First-principles data

| crystal | method | valence offset (film less substrate) [eV] | conduction offset (film less substrate) [eV] |
|---|---|---|---|
| orthorhombic Sc2S3(001)/cubic Si(100) interface, coincidence cell 2 | r2SCAN+rVV10 with HSE06 band edges | -0.958 | -0.142 |